DFT results

Task: estimate the r²SCAN result for In4AlN4As (space group R3m, No. 160) (uniaxial [0001] strain of +1.2%).
Answer: uniaxial stress (tension positive) 2.474 GPa